Simulation summary

formula; symmetry; theory; result
GeTe; P63mc; r2SCAN+D4; "unit cell volume 118.5 Å³; number of formula units Z 2"
Fe10Al; I4/mmm, #139; r2SCAN meta-GGA; "unit cell volume 261.8 Å³; number of formula units Z 2"
AgCuGa2Se2Te2; C2; PET-OMat-S+D3(BJ) (machine-learned potential); unit cell volume (Z = 2) 412.8 Å³
AgInVF6; F-43m, #216; DFT-LDA; unit cell volume (Z = 4) 578.4 Å³
LaPdP; I41md; optB88-vdW; "unit cell volume 259.7 Å³; number of formula units Z 4; volume per atom 21.64 Å³"
RbNa3Mg4F12; Im-3m; DFT (PBE); unit cell volume (40 atoms) 508.2 Å³
hexagonal WSi2; P6222, #180; r2SCAN meta-GGA; unit cell volume (9 atoms) 120.1 Å³
orthorhombic Cu2GeSe3; Imm2; r2SCAN meta-GGA; "unit cell volume 259.6 Å³; number of atoms in the cell 12; volume per atom 21.63 Å³"
GeSnSTe; Amm2, #38; rev-vdW-DF2; "unit cell volume 207.3 Å³; number of formula units Z 2"
Ga2AlSb3; I-4m2, #119; optB88-vdW; unit cell volume (Z = 2) 367.3 Å³
I6BrCl; P1, #1; HSE06+D3; "unit cell volume 307.6 Å³; number of atoms in the cell 8"
CaAgSn2; I4/mmm, #139; r2SCAN meta-GGA; unit cell volume (Z = 4) 386.6 Å³
MgNi2O4; Fd-3m; DFT (PBEsol); "unit cell volume (56 atoms) 551.0 Å³; volume per atom 9.840 Å³"
Cu2TeSe; P-6m2, #187; DFT (PBE); "unit cell volume 76.26 Å³; number of formula units Z 1"
SrThBr6; R-3, #148; r2SCAN0; "unit cell volume (hexagonal axes) 906.6 Å³; number of atoms in the cell 24"
MgS; P63mc, #186; PET-OMAD-S+D3(BJ) (machine-learned potential); "unit cell volume (Z = 4) 175.0 Å³; volume per atom 21.88 Å³"
Rb2Cu2ThSe4; C2/m, #12; r2SCAN+rVV10; "unit cell volume (Z = 2) 478.8 Å³; volume per atom 26.60 Å³"
TiMoN2; Imm2, #44; PET-MAD-S 1.6 (machine-learned potential); unit cell volume (8 atoms) 78.47 Å³
ordered Hf0.5Zr0.5O2; P-4m2, #115; DFT (PBE); "unit cell volume 68.62 Å³; number of atoms in the cell 6"
SnGe2S6; C2, #5; MACE-MPA-0+D3(BJ) (machine-learned potential); unit cell volume (18 atoms) 426.7 Å³
YRu2P2; I4/mmm, #139; DFT (PBEsol); unit cell volume (10 atoms) 152.5 Å³
Ag3AlB8; P6/mmm, #191; DFT (PBEsol); "unit cell volume 117.6 Å³; number of atoms in the cell 12"
KAlSe2; I-42d, #122; DFT-LDA; unit cell volume (16 atoms) 427.1 Å³
CoCu3; Pm-3m, #221; DFT (PBEsol); "unit cell volume 44.53 Å³; number of atoms in the cell 4"